r2SCAN+D3(BJ) predicts that TaWReS6 (space group Cm) has a unit cell volume of 327.1 Å³ and a number of formula units Z of 2.